First-principles data

r2SCAN run on Ba1 O2 Sn1 (P21/c, No. 14), for T = 300 K finished: cubic forces at classical thermal displacements percent of harmonic = 21, four phonon percent of heat carrying phonons scattering = 13, tunnelling percent of conductivity = 19
r2SCAN run on ThAl (Cmcm) finished: mean Bader basin volume (Th) = 29.2 Å³, mean Bader basin volume (Al) = 24.9 Å³
r2SCAN+rVV10 run on α-Pt2Si(101) on tetragonal Sr4P2O(001) finished: shortest distance across = 2.49 Å, interface dipole = 2.41 eV
r2SCAN run on Ba5 Fe4 K1 Mg1 O19 Rb1 W2 (P3m1, No. 156) finished: formation energy = -2.50 eV per atom